DFT results

Pr-Cu-Cd compound PrCuCd (P6̄2m)
functional: DFT (r2SCAN)
energy above hull: 17 meV/atom
states at Fermi level: 0.87 per eV per atom
unenhanced Sommerfeld coefficient: 6.15 mJ/(mol K²)
density: 7.77 g/cm³

Ti-Ta-Nb compound TiTa₂Nb (F4̄3m)
functional: DFT (r2SCAN)
energy above hull: 59 meV/atom
cohesive energy: 6.70 eV/atom
states at Fermi level: 1.41 per eV per atom
unenhanced Sommerfeld coefficient: 13.28 mJ/(mol K²)
density: 11.68 g/cm³
formation energy with spin-orbit coupling: 0.051 eV/atom